We ran r²SCAN on NbFeIr [Imma] and found that its log moment slope with log volume is 1.47 and its hydrostatic bulk modulus is 237 GPa.